{"compound": "RbYS₂", "space_group": "R3̄m, no. 166", "system": "substitutional Ba impurity at the Rb site (Ba(Rb))", "method": "r2SCAN+rVV10 with HSE06 band edges", "(0/1+) CTL above the VBM [eV]": 3.20, "(0/1+) CTL below the CBM [eV]": 0.07}
{"compound": "SbAsTeSe2", "space_group": "R3m", "system": "Ge on As's site", "method": "r2SCAN+rVV10 with HSE06 band edges", "(1−/0) CTL above the VBM [eV]": 0.00, "(1−/0) CTL below the CBM [eV]": 0.48}
{"compound": "Sc2O2S", "space_group": "P63/mmc", "system": "S vacancy", "method": "r2SCAN with HSE06 band edges", "remark": "further charges may be stable", "(1+/2+) CTL above the VBM [eV]": 1.67, "(1+/2+) CTL below the CBM [eV]": 1.52, "(0/1+) CTL above the VBM [eV]": 2.25, "(0/1+) CTL below the CBM [eV]": 0.93}
{"compound": "ordered Sr₀.₂₅Ca₀.₇₅O", "space_group": "Pm3̄m, no. 221", "system": "interstitial O (Oᵢ)", "method": "r2SCAN with HSE06 band edges", "remark": "further charges may be stable", "(2−/0) CTL above the VBM [eV]": 2.89, "(2−/0) CTL below the CBM [eV]": 2.14}